Crystal, Space group, Case, Method, Remark, Result, observed
Nb3NpCs2O12, No. 166, -, r2SCAN shifted to the HSE06 gap, -, theoretical onset–gap separation (E_onset − E_gap) 0.88 eV; direct absorption onset at α = 10 μm⁻¹ 3.81 eV; α at 589 nm (direct transitions only) 0.00 per μm; ideal solar cell efficiency for a 0.5 μm thick absorber with direct absorption only 1.6 %, -
Ca3Sr2As4, No. 14, -, r2SCAN+rVV10, -, V_zz(Sr) -5.99 ×10²¹ V/m²; asymmetry parameter η of the Sr EFG tensor 0.73; magnitude of C_Q(Sr) 44.2 MHz; frequency of the uppermost Sr NQR line 7.03 MHz, -
GaAlO3, No. 15, +1.6% (001) biaxial strain, GGA-PBEsol, -, electron effective mass m* 0.32 mₑ, -
C8H16Au2N8Zn, No. 12, -, r2SCAN+rVV10, -, elastic stiffness C46 -1.1 GPa, -
(201) Al16LiTe8S16 surface, No. 8, -, r²SCAN, -, surface energy per unit area 0.50 J/m^2, -
AuIn8Sn2, C2/m, -, r²SCAN, -, theoretical band gap in the presence of spin-orbit coupling 0.00 eV, -
Sc3TeS, No. 11, -, r²SCAN, -, reflectance at 450 nm 35 %; reflectance at 550 nm 44 %; reflectance at 633 nm 48 %; reflectance at 650 nm 49 %, -
GdTlP2S6, No. 4, -, HSE06, -, theoretical E_g^dir 2.97 eV; theoretical band gap in the presence of spin-orbit coupling 2.42 eV, -
Bi (0001) in contact with NbC (001), -, -, r2SCAN+rVV10, -, separation work 0.68 J/m^2; adhesion energy W_ad (capped at twice the metal's surface energy) 0.62 J/m^2; wetting angle θ 0 °; metal–substrate distance 2.91 angstrom, -
amorphous Hf51Ti49 oxide, -, -, r2SCAN+rVV10, a learned potential made the glass, electronic contribution to the dielectric constant 5.04; static dielectric constant (electronic + ionic) 25.0, -
C6H6AgClN4O4, No. 2, -, r2SCAN+rVV10, -, elastic stiffness C24 7.6 GPa; elastic stiffness C25 8.3 GPa; elastic stiffness C26 9.6 GPa; elastic stiffness C34 16.5 GPa; elastic stiffness C35 34.9 GPa; elastic stiffness C36 8.7 GPa, -
Cd2CuCl6, No. 12, -, r2SCAN+rVV10, -, ΔE_hull 37 meV per atom; cohesive energy E_c 2.81 eV per atom; mass density 3.97 g/cm^3, -
InSb3Te6, No. 11, -, r2SCAN+rVV10, -, electron occupation of the 5s subshell per tellurium atom 1.8; DOS-weighted average of E − E_VBM over occupied Te 5s states -11.10 eV; electron occupation of the 5p subshell per tellurium atom 4.3; DOS-weighted average of E − E_VBM over occupied Te 5p states -2.58 eV, -
Ta2N, No. 162, -, r²SCAN, -, fully quasi-harmonic mean linear thermal expansivity at room temperature computed with r2SCAN 5.1 ppm/°C; fraction of the positive contribution to thermal expansion canceled by modes with negative Grüneisen parameters at room temperature (r2SCAN) 0.00 %, "Ta2N (P63/mmc): linear thermal expansion coefficient = 5.2 10⁻⁶/K (294 to 1270 K, approximate)"
(H3O)UO2(HSeO3)(SeO4), P21/c, -, r2SCAN+rVV10, -, cell volume per atom 12.4 Å3/atom, -
Sr4OI6, No. 186, -, r2SCAN and r2SCAN+rVV10, signs depend on the cell's orientation, r51^el -0.28 pm/V; r13^el -0.28 pm/V; r33^el 0.24 pm/V, -
CrPTeS3, No. 12, at a temperature of 600 K, r2SCAN+rVV10, -, median velocity of phonons carrying heat along the worst-conducting direction 1.2 km s⁻¹; median relaxation time of heat-carrying phonons along the lowest-κ direction 22 ps, -
Sn2GaAg, No. 123, -, GGA-PBEsol, -, lowest zone-centre optic mode frequency (negative when imaginary) 42.07 cm^-1, -
MnPt2Ni9, P-3m1, -, PBEsol+DMFT, -, highest long-lived on-site d-electron moment in the paramagnetic (PM) phase 3.809 μ_B; largest instantaneous d-shell moment m_inst 3.918 μ_B, -
Bi2PbO4, No. 12, -, r2SCAN+rVV10, -, ΔE_hull 56 meV per atom; cohesive energy E_c 4.07 eV per atom; mass density 9.20 g/cm^3; ΔH_f (incl. SOC) -1.117 eV per atom, -
InAuCu2S4, No. 121, -, r²SCAN, -, imaginary dielectric function ε_2 (interband only) at 3 eV 2.8; imaginary dielectric function ε_2 (interband only) at 5 eV 5.6, -
SnAgMn2Se4, No. 121, -, LDA, doubtful: it includes the strain energy of another functional's geometry, E_form -0.01 eV per atom, -
Y5Si3 (10-10) on a SrS (100) substrate, -, -, r2SCAN+rVV10, this method failed a lab check: work of separation, ideal work of separation (W_sep) 0.971 J/m^2, -
monoclinic Li3BN2, -, "C-for-N substitution, 4e site (0.07, 0.56, 0.78)", r2SCAN with HSE06 band edges, -, zero-phonon line energy E_ZPL for capture of an electron by the defect with charge 0 2.90 eV; Franck–Condon shift for electron capture at charge 0 0.73 eV; average phonon energy ⟨ħω⟩ for electron trapping at a defect of charge 0 92 meV; lower limit of the Huang-Rhys parameter for electron capture at q = 0 7.8; luminescence band maximum for radiative capture of an electron by the defect with charge 0 2.17 eV, -